Calculated properties

## TaNi₂Au (space group #119)
r2SCAN results
colour CIELAB (L*): 79
colour CIELAB (a*): -1
colour CIELAB (b*): -3
colour CIELAB (C*): 3

## ZnCoGe₂O₆ (space group #2)
r2SCAN+U results
bulk over shear modulus: 2.11
longitudinal sound speed: 5.73 km/s
transverse sound speed: 3.09 km/s
mean sound speed: 3.45 km/s
Debye temperature: 459 K
minimum lattice thermal conductivity: 1.3 W/(m K)

## Rb₂PbO₃ (space group #36)
r2SCAN results
elastic constant (C44): 24.1 GPa
elastic constant (C55): 8.6 GPa
elastic constant (C66): 12.6 GPa

## CrSbSe (space group P21/c)
r2SCAN results
largest spin moment within a sphere: 3.05 μB
best other order less best altermagnet: -62 meV per magnetic atom

## Ba₂Ag₅Ga₅ (space group #38)
r2SCAN results
bulk modulus: 57 GPa

## SrLa₂Sb₂ (space group #127)
r2SCAN+rVV10 results
states at Fermi level with spin-orbit coupling: 0.31 per eV per atom

## SrMgVF₆ (space group #163)
r2SCAN+U results
electron density of states mass: 0.35 m_e
effective density of conduction states at 300 K: 5.2e+18 per cm³
distance to the next conduction band of its spin: 1.26 eV
distance to the conduction bottom of the other spin: 0.23 eV
hole density of states mass: 41 m_e
effective density of valence states at 300 K: 6.5e+21 per cm³

## melilite-type Sr₂MnGe₂OS₆, AFM, alternating (100) planes
PBEsol results
largest spin moment on one atom: 4.046 μB
energy relative to the ferromagnetic start: -33.82 meV per Mn atom